{"compound": "triclinic C10H14CoN4O8", "space_group": "P-1, #2", "method": "DFT-HSE06", "theoretical min. direct gap [eV]": 3.09}
{"compound": "triclinic C2H3KN8O2", "space_group": "P-1, #2", "method": "DFT-HSE06", "theoretical min. direct gap [eV]": 3.69, "theoretical SOC-corrected band gap [eV]": 3.69}
{"compound": "KLi2SbS4", "space_group": "I-42m", "method": "DFT-HSE06", "theoretical min. direct gap [eV]": 3.29, "theoretical SOC-corrected band gap [eV]": 3.29, "theoretical spin-orbit-corrected direct band-gap energy [eV]": 3.29}
{"compound": "tetragonal AsBaFZn", "space_group": "P4/nmm, #129", "method": "DFT-HSE06", "theoretical min. direct gap [eV]": 1.01}
{"compound": "LiNi(SO4)F", "space_group": "P-1", "method": "DFT-HSE06", "theoretical min. direct gap [eV]": 5.87}
{"compound": "spinel ZnIn2O4", "space_group": "Fd-3m", "method": "DFT-HSE06", "theoretical min. direct gap [eV]": 2.99, "ρ [g cm⁻³]": 6.71, "decomposition energy (negative if stable) [meV/atom]": 29}
{"compound": "tetragonal AgF6Li2", "space_group": "P4_2/mnm, #136", "method": "DFT-r2SCAN", "theoretical min. direct gap [eV]": 0.67}
{"compound": "trigonal F6InV", "space_group": "P-31c, #163", "method": "DFT-HSE06", "theoretical min. direct gap [eV]": 3.71}